Simulation summary

ordered Mg₀.₁₂₅Cd₀.₈₇₅O (0001) (space group P6̄m2, no. 187) | DFT-r2SCAN | surface energy 0.64 J/m²
Zr5Al2C3 (space group R-3m) | DFT-r2SCAN | interband ε2 (0.5 eV) 34 | interband ε2 (0.75 eV) 27 | interband ε2 (1 eV) 21 | interband ε2 (1.25 eV) 18 | interband ε2 (1.5 eV) 18 | interband ε2 (2 eV) 13